{"formula": "AgZnInTe3", "sg": "Cm, no. 8", "case": "vacant Zn site", "xc": "r2SCAN+rVV10 with HSE06 band edges", "remark": "further charges may be stable", "unpaired electrons (charge -1)": 1, "unpaired electrons (charge -2)": 0.00}
{"formula": "Mg2ZnO3", "sg": "P-3m1, no. 164", "case": "Mg self-interstitial", "xc": "r2SCAN with HSE06 band edges", "remark": "further charges may be stable", "unpaired electrons (charge +2)": 0.00, "unpaired electrons (charge +1)": 1}
{"formula": "PtP2S6", "sg": "C2", "case": "N on S's site, site 4c at 0.24 -0.0 0.76", "xc": "r2SCAN+rVV10 with HSE06 band edges", "remark": "further charges may be stable", "unpaired electrons (charge 0)": 1, "unpaired electrons (charge -1)": 0.00}
{"formula": "Ga2Al2As2O9", "sg": "Pbam", "case": "Si on Ga's site", "xc": "r2SCAN with HSE06 band edges", "unpaired electrons (charge +1)": 0.00, "unpaired electrons (charge 0)": 1, "unpaired electrons (charge -1)": 0.00}